Calculated properties

Formula	Symmetry	Method	Bulk modulus [GPa]
Cu12Zn3Ge (copper zinc germanide)	P4/mmm	r2SCAN meta-GGA	148